First-principles data

compound; symmetry; functional; VB1–VB2 splitting [eV]
Ca3MgPa2N6; C2/m; DFT (r2SCAN); 0.41
CsRb2KV2O7; #12; DFT (r2SCAN); 0.06
RbPmSe2; #166; r2SCAN+rVV10; 0.00
RbTbCdTe3; #63; r2SCAN+rVV10; 0.05